First-principles data

Task: estimate the HSE06 result for Ge on S's site in Mg2GeS4 [Pnma] (site 8d at 0.17 0.52 0.25).
Answer: transition level ε(0/-1) measured from the VBM 2.50 eV, transition level ε(0/-1) measured down from the CBM 1.00 eV, transition level ε(-1/-2) measured from the VBM 3.31 eV and transition level ε(-1/-2) measured down from the CBM 0.18 eV

Task: estimate the r²SCAN result for ThSi2 [P6/mmm].
Answer: unscreened Drude plasma energy 5.54 eV, smallest principal Drude plasma energy ħω_p 4.39 eV, lowest plasmon energy ħω_pl 15.60 eV, plasmonic FOM (−Re ε/Im ε) at 633 nm 0.84, solar absorptance of an opaque sample 31 % and luminous transmittance of a 10 nm thick film 27 %

Q: What does r²SCAN give for tetragonal Sc5Ir4Cu [P4/mmm]?
A: The bulk modulus K is 154 GPa.

Task: estimate the r²SCAN result for monoclinic PdAg6Au2 [C2/m].
Answer: Pd 4d projected DOS at the Fermi level (states/eV per Pd atom) 0.23, Ag 4d projected DOS at the Fermi level (states/eV per Ag atom) 0.042 and Au 5d projected DOS at the Fermi level (states/eV per Au atom) 0.068